formula	space group	case	method	remark	result
LaTi$_{0.75}$Pd$_{0.25}$O$_{3}$	Pnma, No. 62	chemically disordered alloy	r²SCAN+U	The cell didn't keep the structure that is given, since its atoms moved up to 1.2 Å from their sites, so its values are those of a distorted form	E$_{mix}$ -85.2 meV atom⁻¹; solid-solution interaction parameter W -2.272 eV per shared site; D$_{calc}$ 6.30 g/cm³; excess volume over the linear Vegard interpolation between end members 3.4 %
RbTl3Mn2Cl9	P-3m1	-	r²SCAN+U+rVV10	-	formation enthalpy -1.41 eV per atom
AgBi3O2(PO4)2	P1	O vacancy, site 1a at 0.82 0.35 0.01	r²SCAN with HSE06 band edges	further charges may be stable	spectral width of the emission at room temperature (e⁻ capture, initial q = +1) 0.56 eV
Ga$_{3}$AsTeSe$_{2}$	Cm, No. 8	p-type transport	HSE06 with spin–orbit coupling	-	300 K Seebeck coefficient when doped to 1e+18 carriers per cubic centimeter 435 μV K⁻¹; 300 K Seebeck coefficient when doped to 1e+19 carriers per cubic centimeter 245 μV K⁻¹; 300 K Seebeck coefficient when doped to 1e+20 carriers per cubic centimeter 97 μV K⁻¹; 300 K Seebeck coefficient when doped to 1e+21 carriers per cubic centimeter 24 μV K⁻¹